alpha-ruthenium tetraphosphide was studied in r²SCAN+rVV10, where its cell volume (Z = 2) equals 154.0 Å³. MgY2CBr4 [P-3m1] was studied in rev-vdW-DF2, where its cell volume equals 197.0 Å³ and its number of formula units Z equals 1. B2 cobalt monoaluminide [Pm-3m] was studied in WC, where its cell volume (2 atoms) equals 22.72 Å³ and its volume per atom equals 11.36 Å³. URbBr5 [C2/c] was studied in r²SCAN+U, where its cell volume equals 1137 Å³ and its number of formula units Z equals 4.